Simulation summary

formula; space group; case; theory; remark; formation energy per atom [eV atom⁻¹]
Ba3Ta6Si4O26; P-62m; -; r2SCAN; -; -3.23
triclinic C₂₀H₁₇ClN₂O₄; P1; -; r2SCAN+rVV10; -; -0.05
YMg3V4O12; R3; no spin; r2SCAN; -; -2.82
monoclinic Sr₄Bi₃SbO₁₄; C2/m; -; SevenNet-l3i5 (machine-learned potential); -; -1.80
orthorhombic PbLu₂S₄; Pnma; -; r2SCAN; -; -1.86
monoclinic Cs₆ScSb₃; P2₁/m; -; r2SCAN+rVV10; -; -0.68
cubic Sr₂RhHfO₆; Fm-3m; -; r2SCAN; -; -2.74
hcp Al; P63/mmc; -; r2SCAN; -; 0.04
rhombohedral ScHfN₂; R-3m; -; r2SCAN; -; -2.13
Y3NiZn2Al3; P-62m; -; HSE06; doubtful: it includes the strain energy of another functional's geometry; -0.59
Tl3CaPu2S6; C2/m; -; r2SCAN+rVV10; -; -1.50
monoclinic MoP₄; C2/m; -; PET-OMat-S (machine-learned potential); -; -0.32